{"formula": "RbNaTiO₃", "sg": "C2/c", "xc": "MACE-MPA-0 (machine-learned potential)", "cell volume (24 atoms) [Å³]": 372.4}
{"formula": "Pb₄SbF₁₁", "sg": "I4", "xc": "r2SCAN meta-GGA", "cell volume [Å³]": 542.1, "number of atoms in the cell": 32}